formula  space group  method  remark  result
Pt$_7$NiGe$_4$  C2/m, monoclinic  PBEsol  -  unit cell volume 356.3 Å³; number of formula units Z 2; volume per atom 14.84 Å³
H$_2$AsIO$_4$  P2/c, monoclinic  r²SCAN+D4  -  unit cell volume 252.3 Å³; number of atoms in the cell 16
MnPtSe4  C2/m  BEEF-vdW  doubtful: it relaxed to a cell whose proportions differ from the given one's by over 8%  cell volume V 292.5 Å³; number of atoms in the cell 12
ScGaN$_2$  P3m1, trigonal  PBE  -  conventional cell volume (4 atoms) 53.31 Å³
Li2GaBO4  I-4  optB86b-vdW  -  unit cell volume (Z = 2) 144.4 Å³; volume per atom 9.024 Å³
LiSb$_3$O$_8$  P2$_1$/c, monoclinic  PET-OMat-S (machine-learned potential)  -  unit cell volume 283.1 Å³; number of atoms in the cell 24
RaHfF6  R-3  r²SCAN+rVV10  -  volume of the conventional unit cell (hexagonal axes) 364.3 Å³; number of formula units Z 3
Li$_{10}$Fe$_6$V(PO$_4$)$_8$  P1, triclinic  r²SCAN+U  -  unit-cell volume 587.1 Å³; number of formula units Z 1
Zr$_3$N$_2$O$_3$  Cmc2$_1$, orthorhombic  PBEsol  -  cell volume V (Z = 4) 453.0 Å³
Cu$_2$GaAsSe$_4$  I$\bar{4}$2m, tetragonal  PBEsol  -  cell volume 361.7 Å³; number of atoms in the cell 16
Rb$_2$TiBrCl$_5$  I4mm, tetragonal  PBEsol  -  cell volume V 506.9 Å³; number of formula units Z 2
Cu2NiSiSe2Te2  C2  PBEsol  -  cell volume 351.0 Å³; number of atoms in the cell 16